First-principles data

Compound; Space group; Method; Result
Ag2CuSn; P4/mmm, #123; LDA; "conventional cell volume 64.86 Å³; number of formula units Z 1"
Ti3CN2; P21/m; PET-OMat-S (machine-learned potential); "volume of the unit cell (12 atoms) 117.7 Å³; volume per atom 9.810 Å³"